r²SCAN+rVV10 gives ZrGeTe₄ [#36] a unit cell volume of 718.8 Å³ and a number of formula units Z of 4.

GGA-PBEsol predicts that Cu₂Al₂SSe₃ [#5] has a unit cell volume of 327.4 Å³, a number of atoms in the cell of 16 and a volume per atom of 20.46 Å³.

r²SCAN gives Ba₂CdN₂ [#139] a unit cell volume of 240.7 Å³ and a number of formula units Z of 2.

GGA-PBEsol gives AgCu₇ [#225] a unit cell volume of 384.4 Å³ and a number of atoms in the cell of 32.

r²SCAN predicts that Pb₂SnS₃ [#164] has a unit cell volume of 155.8 Å³ and a number of atoms in the cell of 6.

r²SCAN predicts that MoReBC [#156] has a unit cell volume of 42.00 Å³ and a number of atoms in the cell of 4.

MACE-MPA-0 (machine-learned potential) gives iron diantimonide [#58] a unit cell volume of 121.1 Å³ and a number of formula units Z of 2.

r²SCAN predicts that Ni₄IrSn [#12] has a unit cell volume of 150.6 Å³ and a number of formula units Z of 2.

HSE06+D3 gives UO [Fm-3m] a unit cell volume of 112.2 Å³ and a number of formula units Z of 4.

HSE predicts that HgGeTeO₆ [#149] has a unit cell volume of 111.4 Å³ and a number of formula units Z of 1.

r²SCAN+rVV10 predicts that orthorhombic cesium tin tribromide [#62] has a unit cell volume of 754.0 Å³ and a number of formula units Z of 4.

DFT-LDA gives Sr₂OTe [#129] a unit cell volume of 204.0 Å³ and a number of atoms in the cell of 8.